DFT results

crystal, theory, remark, "calculated optical gap (first bright exciton, based on the G₀W₀ band gap) [eV]"
elpasolite HoNaCs2Cl6, "the Bethe-Salpeter equation (on r²SCAN's bands, from G0W0's gap)", 4f levels left out, 7.26